## LaMgPtGe2 in I-4m2
r2SCAN results
nearest neighbours (Ge–Ge): 2.50 Å
nearest neighbours (Mg–Ge): 2.61 Å
nearest neighbours (Pt–Ge): 2.61 Å
nearest neighbours (La–Ge): 3.26 Å

## tetragonal La₉Ru₄In₅ in No. 139
r2SCAN results
permittivity at 633 nm (ε1): 6.1
permittivity at 633 nm (ε2): 20

## C35H33NO4S in P1
r2SCAN+rVV10 results
electron density of states mass: 13 m_e
effective density of conduction states at 300 K: 1.2e+21 per cm³
distance to the next conduction band: 0.77 eV
hole mass: 9.2 m_e
hole density of states mass: 6.0 m_e
effective density of valence states at 300 K: 3.7e+20 per cm³

## orthorhombic V₅Co in No. 65
r2SCAN results
resistivity times mean free path along worst axis: 12.5 ×10⁻¹⁶ Ω m²
spin polarisation of current: -11 %

## tetragonal Li₃AuO₃ in No. 136
r2SCAN results
mean Bader basin volume (Li): 3.0 Å³
mean Bader basin volume (Au): 19.2 Å³
mean Bader basin volume (O): 15.2 Å³

## FePd6Cu5 in Cmmm
r2SCAN results
log moment slope with log volume: 0.10
hydrostatic bulk modulus: 175 GPa

## orthorhombic SrMnTa₂N₄ in No. 63
r2SCAN results
quadrupole coupling size (Mn): 23.8 MHz
highest NQR line (Mn): 6.81 MHz
field gradient Vzz (Ta): -14.3 ×10²¹ V/m²
field gradient's asymmetry (Ta): 0.14
quadrupole coupling size (Ta): 1097 MHz
highest NQR line (Ta): 235 MHz

## Ag2CdSnTe4 in I-42m
PET-OMat-S (machine-learned potential) results
lowest optical phonon at the zone centre (negative if imaginary): 28.85 cm⁻¹

## monoclinic SiAs₄Se₈ in No. 5
r2SCAN+rVV10 results
density: 3.35 g/cm³
energy above competing phases: 86 meV/atom
cohesive energy: 3.11 eV/atom

## tetragonal TiRu₅Ga₄ in No. 123
r2SCAN results
volume: 13.7 Å³ per atom

## cubic Ni₃PtN in No. 221
r2SCAN + spin-orbit coupling results
orbital moments (spins along a, Ni): 0.019 μB
orbital moments (spins along a, Pt): 0.095 μB

## SrPd2InSi in P4/nmm
PET-OMat-S (machine-learned potential) results
elastic constant C44: 32.43 GPa
Poisson's ratio (Hill average): 0.348